Rb₃CoH₆ (Fm-3m) was studied in LAK, where its enthalpy of formation equals -0.29 eV per atom. Within RPA@r2SCAN, Rh₃Pt₅ (I-4m2) is found to have an enthalpy of formation of -0.03 eV per atom.